Calculated properties

PBEsol+DMFT gives monoclinic CuAsN2 [No. 5] an electronic heat capacity coefficient γ of 7.928 mJ/(mol K²).